Calculated properties

| Crystal | Space group | Case | Functional | Remark | Result |
|---|---|---|---|---|---|
| Mg2Ag12Ga7 | P-3 | - | r²SCAN | - | calculated VBM–CBM gap 0.0 eV |
| Pd2Cu3Zn3 | Pmmm | - | r²SCAN | - | Vzz(Pd) -2.71 ×10²¹ V/m²; asymmetry parameter of the electric field gradient at Pd 0.87; Pd quadrupolar coupling constant CQ (absolute value) 43.3 MHz; highest ν_NQR(Pd) 11.7 MHz |
| Ga0.8125Al0.1875Sb/AlSb0.9375As0.0625 heterostructure (substrate: GaSb(001)) | - | - | HSE06+SOC | - | conduction band offset (second layer relative to the first layer) 0.296 eV; valence band offset (first layer relative to the second layer) 0.406 eV; calculated energy gap of the first layer 0.800 eV; calculated energy gap of the second layer 1.502 eV |
| K4Au2PBi | Amm2 | +1% strain applied along the [100] axis | PBEsol | doubtful | harmonic average of the effective mass of holes over crystal directions 1.126 m0 |
| SrCuGe | P63/mmc | +1.6% biaxial strain in the (11-20) plane | BEEF-vdW | - | frequency of the lowest Γ-point optical mode (negative values denote imaginary frequencies) 61.98 cm^-1 |
| glassy Se0.56As0.44 | - | - | r²SCAN with HSE06's shift | a learned potential made the glass | n at 1550 nm 2.856 |
| La4Cd3In | R-3m | - | r²SCAN | - | E_form -0.4 eV atom⁻¹ |
| Zn3STe2 | P3m1 | - | HSE06 | - | calculated VBM–CBM gap 1.2 eV |
| Rh2TaGe | Cmcm | - | r²SCAN | - | lightness in the CIE L*a*b* color space 77; CIELAB a* (+ red, − green) 0.00; colour coordinate b* -2; CIE 1976 a,b chroma 2 |
| NiCoAs2S2 | P21 | - | r²SCAN | - | Ni 3d contribution to N(EF) in states per eV per Ni atom 0.26; Co 3d contribution to N(EF) in states per eV per Co atom 0.31; As 4s contribution to N(EF) in states per eV per As atom 0.035; As 4p contribution to N(EF) in states per eV per As atom 0.11; S 3p contribution to N(EF) in states per eV per S atom 0.16 |
| TiGe2O6 | P-31m | - | PBEsol | without LO-TO splitting | highest phonon wavenumber at q = 0 (without LO–TO splitting) 743 cm^-1 |
| zircon-type ZrSiO4 | - | substitutional P on the Si site | PBE0 | - | (+/−) level relative to the valence band maximum 6.00 eV |
| LaAl3Br12 | P3121 | - | HSE06 | - | calculated lowest direct bandgap 4.86 eV; calculated Eg (with SOC) 4.77 eV; calculated lowest direct bandgap including spin-orbit interaction 4.77 eV |
| SrCuAlTe3 | P21/m | - | r²SCAN+rVV10 | - | elastic constant C46 2.4 GPa |
| AgZn4Ga2 | P1 | - | r²SCAN | - | ωp 5.15 eV; rms band velocity at the Fermi level 8.25 ×10⁵ m/s; product of resistivity and mean free path 16.3 ×10⁻¹⁶ Ω m²; minimum plasma frequency 4.29 eV; largest intraband plasma frequency 6.19 eV; ρ0λ along the best axis 12.0 ×10⁻¹⁶ Ω m² |
| HfRh2Cu | P4/mmm | - | r²SCAN | metallic, and in good metals electrons carry most of the heat | electronic contribution to the thermal conductivity at 300 K (Wiedemann–Franz law) 34 W/m-K; K/G 2.35; speed of sound (longitudinal) 5.07 km s⁻¹; speed of sound (transverse waves) 2.64 km s⁻¹; mean sound velocity vm 2.96 km s⁻¹; Debye temperature θD 360 K; theoretical minimum κL 0.97 W/m-K |
| LaZr35 | P-6m2 | - | r²SCAN | - | E_form 0.0 eV atom⁻¹ |
| Ca2NiCu | R3m | - | r²SCAN+rVV10 | - | Re(ε) at 633 nm -3.4; imaginary part of the dielectric constant at a wavelength of 633 nm 9.1 |
| FeCoCd | P63/mmc | - | PBEsol | - | V/N 14 Å³ per atom |
| Y2Mg3Ag9 | C222 | - | r²SCAN | - | interband ε2 at 3 eV 6.6; interband ε2 at 5 eV 4.9 |
| Ti6Mn9Ga2Si | C2221 | - | r²SCAN | - | D_calc 6.04 g cm⁻³; atomization energy per atom 4.03 eV atom⁻¹; density of states at the Fermi level 0.55 per eV per atom |
| Sc3CrC4 | Immm | - | r²SCAN | - | Sc 3d contribution to N(EF) in states per eV per Sc atom 0.074; Cr 3d contribution to N(EF) in states per eV per Cr atom 0.10; C 2p contribution to N(EF) in states per eV per C atom 0.057 |
| Sc7CoCl12 | R-3 | neutral interstitial Cl, 40 atoms per supercell | GAM | - | net spin magnetic moment per cell 1 Bohr magnetons; largest atomic spin magnetic moment 0.233 Bohr magnetons |
| Lu2NiO5 | P212121 | - | r²SCAN+U | - | D_calc 8.44 g cm⁻³; energy above the convex hull of competing phases 37 meV atom⁻¹ |
| HfZrTiPd4As4 | Pm | - | r²SCAN | - | Hf 5d contribution to N(EF) in states per eV per Hf atom 0.20; Zr 4d contribution to N(EF) in states per eV per Zr atom 0.18; Ti 3d contribution to N(EF) in states per eV per Ti atom 0.44; Pd 4d contribution to N(EF) in states per eV per Pd atom 0.077; As 4s contribution to N(EF) in states per eV per As atom 0.005; As 4p contribution to N(EF) in states per eV per As atom 0.073 |
| Mn2Zr3Se8 | C2/m | - | r²SCAN+rVV10 | - | K/G 1.75; speed of sound (longitudinal) 3.79 km s⁻¹; speed of sound (transverse waves) 2.15 km s⁻¹; mean sound velocity vm 2.40 km s⁻¹; Debye temperature θD 246 K; theoretical minimum κL 0.54 W/m-K |
| Hf3N | P6322 | - | r²SCAN+SOC | - | density of electronic states g(E) within roughly 0.4 eV on either side of the Fermi level 0.450 states/eV per atom |
| MgZnSe2 | R3m | - | r²SCAN+rVV10 | - | pressure coefficient of the highest-frequency mode 8.1 cm-1/GPa; Gruneisen parameter of the highest phonon mode 1.57; γ_min for phonon modes with ω ≥ 50 cm-1 -1.9; bulk modulus (K) 58 GPa |
| Sc2PtIn8 | P4/mmm | - | r²SCAN | - | wavelength of the reflectance dip 410 nm; reflectance R(λ_dip) 58 % |
| BaMgO2 | P4/nmm | substitutional N on the O site, Wyckoff position 2c at (0.25, 0.25, 0.66), growth conditions giving the defect its lowest formation energy | r²SCAN with HSE06 band edges | - | E_form (EF at midgap) 1.23 eV |
| Cs3RbNp2Te6 | C2/m | 237Np Mössbauer spectrum | r²SCAN+rVV10 | - | isomer shift (IS) at the Np site relative to NpAl2 5 mm/s |
| Zn2SnSiN4 | I-4 | - | r²SCAN | - | largest electro-optic tensor element rij 0.80 pm/V; max. electro-optic FOM (n³r) 10.9 pm/V; maximum n³r/ε with ε along the applied field 1.03 pm/V |